PbHg$_{2}$ZnTe$_{4}$ (Aem2) / PBEsol / volume of the conventional unit cell (Z = 4) 1136 Å³
ordered KI$_{1.5}$Br$_{0.5}$ (C2/m) / r2SCAN+rVV10 / conventional cell volume 476.2 Å³ / number of atoms in the cell 12